CaCN₂ in R-3m, point defect La(Ca), at the allowed chemical potentials that minimize its formation energy by r2SCAN with HSE06 band edges (remark: further charges may be stable) => E_f(q = +1, E_F = E_VBM) -2.36 eV, E_f(q = 0, E_F = E_VBM) 1.54 eV, E_f(q = -1, E_F = E_VBM) 5.36 eV, E_f(q = -2, E_F = E_VBM) 10.47 eV, E_f(q = -3, E_F = E_VBM) 15.13 eV
Zr3GeO8 in I-42m, Cl on O's site, site 8i at 0.21 0.21 0.41, in the growth that favours it most by r2SCAN with HSE06 band edges (remark: further charges may be stable) => E_f(q = +1, E_F = E_VBM) -0.93 eV, E_f(q = 0, E_F = E_VBM) 4.02 eV
radium strontium selenide Ra₂SrSe₃ in P-3m1, point defect K(Ra), at the allowed chemical potentials that minimize its formation energy by r2SCAN+rVV10 with HSE06 band edges (remark: further charges may be stable) => E_f(q = +1, E_F = E_VBM) 1.18 eV, E_f(q = 0, E_F = E_VBM) 0.85 eV, E_f(q = -1, E_F = E_VBM) 1.34 eV
stannite-type SnCdCu₂Te₄, point defect Cu(Sn), at the allowed chemical potentials that minimize its formation energy by r2SCAN+rVV10 with HSE06 band edges => E_f(q = -2, E_F = E_VBM) 1.84 eV, E_f(q = -3, E_F = E_VBM) 2.98 eV
double perovskite Ba2MgWO6 in Fm-3m, Al on Mg's site, in the growth that favours it most by r2SCAN with HSE06 band edges (remark: further charges may be stable) => E_f(q = +1, E_F = E_VBM) -2.87 eV, E_f(q = 0, E_F = E_VBM) 0.91 eV
SiAsTe₃ in R-3, point defect V(As), at the allowed chemical potentials that minimize its formation energy by r2SCAN+rVV10 with HSE06 band edges (remark: From another starting structure this defect rearranged the whole cell, so a lower form exists, its energies are upper limits, and its levels may be wrong) => E_f(q = 0, E_F = E_VBM) 1.38 eV, E_f(q = -1, E_F = E_VBM) 1.38 eV, E_f(q = -2, E_F = E_VBM) 1.40 eV, E_f(q = -3, E_F = E_VBM) 1.45 eV
columbite-type SnO₂, point defect Cl(O), at the allowed chemical potentials that minimize its formation energy by r2SCAN with HSE06 band edges (remark: further charges may be stable) => E_f(q = 0, E_F = E_VBM) 2.53 eV
calcium gallium nitride Ca₆GaN₅ in P6₃/mcm, point defect Nᵢ, at the allowed chemical potentials that minimize its formation energy by r2SCAN with HSE06 band edges (remark: further charges may be stable) => E_f(q = 0, E_F = E_VBM) 2.02 eV, E_f(q = -1, E_F = E_VBM) 3.87 eV, E_f(q = -2, E_F = E_VBM) 5.67 eV
CdCuAgSiS₄ in I-4, point defect Mg(Cu), at the allowed chemical potentials that minimize its formation energy by r2SCAN with HSE06 band edges => E_f(q = +1, E_F = E_VBM) -0.38 eV, E_f(q = 0, E_F = E_VBM) 1.70 eV
InAsS3 in Cmc21, In on As's site, in the growth that favours it most by r2SCAN+rVV10 with HSE06 band edges (remark: further charges may be stable; Its formation energy is below zero at every Fermi level, so either the crystal takes up this defect in bulk, or a competing phase that would limit it isn't listed) => E_f(q = 0, E_F = E_VBM) -0.15 eV, E_f(q = -1, E_F = E_VBM) 1.52 eV, E_f(q = -2, E_F = E_VBM) 1.98 eV
K2NiF4-type Ca₂GeO₄, point defect N(O), 4c site (0, 0.5, 0), most favorable growth conditions for this defect by r2SCAN with HSE06 band edges (remark: further charges may be stable) => E_f(q = +3, E_F = E_VBM) -0.39 eV, E_f(q = +2, E_F = E_VBM) 0.14 eV, E_f(q = +1, E_F = E_VBM) 1.54 eV, E_f(q = 0, E_F = E_VBM) 2.84 eV, E_f(q = -1, E_F = E_VBM) 4.86 eV
MgCu₂SiS₄ in I-42m, point defect Al(Mg), at the allowed chemical potentials that minimize its formation energy by r2SCAN with HSE06 band edges (remark: further charges may be stable) => E_f(q = +1, E_F = E_VBM) -0.17 eV, E_f(q = -1, E_F = E_VBM) 5.12 eV